Crystal, Symmetry, Method, Result
Hf3Zn11, Immm, r²SCAN, unit cell volume (Z = 2) 433.7 Å³
Sr6ZrO8, Fm-3m, r²SCAN, volume of the unit cell 1044 Å³; number of atoms in the cell 60